First-principles data

## NiGaLa2B2N2 (space group P-4m2)
SCAN results
theoretical band gap: 0.00 eV

## Bi2CdO4 (space group R-3m)
r2SCAN+rVV10 results
net moment: 0.00 μB per atom

## Li4Sr3Sb4 (space group Immm)
r2SCAN+rVV10 results
electrons per atom (filled shells, Sb 5s): 1.7
band centre from the Fermi level (filled shells, Sb 5s): -8.72 eV
electrons per atom (filled shells, Sb 5p): 4.7
band centre from the Fermi level (filled shells, Sb 5p): -1.88 eV

## Sc4C2PS (space group P-6m2)
r2SCAN results
volume: 15.5 Å³ per atom

## copper silver selenide (Cu5AgSe) (space group P4/mmm)
PBEsol results
energy of formation: 0.09 eV per atom

## sodium aluminum iron oxide (Na2AlFeO4) (space group P2/m)
r2SCAN results
largest spin moment on one atom: 4.092 μB

## intermetallic La3Pd3Ga8 (space group Immm)
r2SCAN results
electrons per atom (filled shells, Ga 4s): 1.0
band centre from the Fermi level (filled shells, Ga 4s): -6.63 eV
electrons per atom (filled shells, Ga 4p): 2.1
band centre from the Fermi level (filled shells, Ga 4p): -2.96 eV

## CuIn2AsSe2 (space group I-4m2)
r2SCAN+rVV10 results
electrons per atom (filled shells, Cu 3d): 9.8
band centre from the Fermi level (filled shells, Cu 3d): -1.73 eV
electrons per atom (filled shells, In 5s): 1.0
band centre from the Fermi level (filled shells, In 5s): -6.52 eV
electrons per atom (filled shells, In 5p): 1.6
electrons per atom (filled shells, As 4s): 1.5

## rubidium sodium aluminum fluoride (Rb2NaAl3F12) (space group P21/m), temp. 300 K
r2SCAN results
frequency below which heat is carried (50%): 143 cm-1
frequency below which heat is carried (90%): 538 cm-1

## C2H8N2O7V2Zn2 (space group P21)
r2SCAN + spin-orbit coupling results
valence spin splitting: 0.00 meV
conduction spin splitting: 2 meV

## gallium bismuth arsenide (Ga4BiAs3) (space group Amm2), electrons as charge carriers
HSE06 + spin-orbit coupling results
Seebeck coefficient at 300 K (doping 1e+18 per cm³): -54 μV/K
Seebeck coefficient at 300 K (doping 1e+19 per cm³): -111 μV/K
Seebeck coefficient at 300 K (doping 1e+20 per cm³): -39 μV/K

## full-Heusler Fe2NbAl (space group Fm-3m), (111) surface, ending in Fe over Al and, on the other side, ending in Nb over Fe
r2SCAN results
mean surface energy: 3.52 J/m²
mean tensile surface stress averaged over directions: 2.8 N/m

## chalcopyrite silver aluminium selenide, Si dopant on an Al site (SiAl)
DD-RSH-CAM results
remark: further charges may be stable
transition level above valence band (+1/-1): 2.65 eV
transition level below conduction band (+1/-1): 0.27 eV

## lammerite (copper arsenate)
r2SCAN results
shear modulus: 49.5 GPa
Young's modulus: 129 GPa
Poisson ratio: 0.30
density: 5.24 g/cm³
hydrostatic bulk modulus: 109 GPa
universal anisotropy index: 0.26
experiment: density = 5.16 g/cm³ (monoclinic)

## silver palladium iridium fluoride (Ag2PdIrF8) (space group P-1)
r2SCAN results
shear modulus: 8.2 GPa
Young's modulus: 22.9 GPa
Poisson ratio: 0.39
density: 6.26 g/cm³
hydrostatic bulk modulus: 29.5 GPa
universal anisotropy index: 17

## Li2PdO2 (space group Immm), Li vacancy
HSE06 results
remark: further charges may be stable
transition level above valence band (0/-1): 0.60 eV
transition level below conduction band (0/-1): 2.60 eV